calcium pyroniobate (Ca2Nb2O7) [Cmc2_1, #36], free carriers (electrons) by r2SCAN+SOC => thermoelectric power at 300 K and a carrier density of 1e+18 cm⁻³ -627 μV K⁻¹, thermoelectric power at 300 K and a carrier density of 1e+19 cm⁻³ -429 μV K⁻¹, thermoelectric power at 300 K and a carrier density of 1e+20 cm⁻³ -238 μV K⁻¹, thermoelectric power at 300 K and a carrier density of 1e+21 cm⁻³ -81 μV K⁻¹
Ba2YScS5 [Cmc2_1, #36], free carriers (electrons) by r2SCAN+SOC => thermoelectric power at 300 K and a carrier density of 1e+18 cm⁻³ -428 μV K⁻¹, thermoelectric power at 300 K and a carrier density of 1e+19 cm⁻³ -236 μV K⁻¹, thermoelectric power at 300 K and a carrier density of 1e+20 cm⁻³ -84 μV K⁻¹
Y3AlC3 [Pmma], holes by HSE06+SOC => thermoelectric power at 300 K and a carrier density of 1e+18 cm⁻³ 0 μV K⁻¹, thermoelectric power at 300 K and a carrier density of 1e+19 cm⁻³ 0 μV K⁻¹, thermoelectric power at 300 K and a carrier density of 1e+20 cm⁻³ 0 μV K⁻¹, thermoelectric power at 300 K and a carrier density of 1e+21 cm⁻³ -2 μV K⁻¹
α-GeTe [R3m], holes by HSE06+SOC => thermoelectric power at 300 K and a carrier density of 1e+18 cm⁻³ 465 μV K⁻¹, thermoelectric power at 300 K and a carrier density of 1e+19 cm⁻³ 270 μV K⁻¹, thermoelectric power at 300 K and a carrier density of 1e+20 cm⁻³ 110 μV K⁻¹, thermoelectric power at 300 K and a carrier density of 1e+21 cm⁻³ 35 μV K⁻¹
TlTbS2 [R-3m, #166], hole carriers by r2SCAN+SOC => thermoelectric power at 300 K and a carrier density of 1e+18 cm⁻³ 372 μV K⁻¹, thermoelectric power at 300 K and a carrier density of 1e+19 cm⁻³ 185 μV K⁻¹, thermoelectric power at 300 K and a carrier density of 1e+20 cm⁻³ 57 μV K⁻¹
zinc tantalate (ZnTa2O6) [P4_2/mnm, #136], free carriers (electrons) by HSE06+SOC => thermoelectric power at 300 K and a carrier density of 1e+18 cm⁻³ -678 μV K⁻¹, thermoelectric power at 300 K and a carrier density of 1e+19 cm⁻³ -480 μV K⁻¹, thermoelectric power at 300 K and a carrier density of 1e+20 cm⁻³ -282 μV K⁻¹, thermoelectric power at 300 K and a carrier density of 1e+21 cm⁻³ -98 μV K⁻¹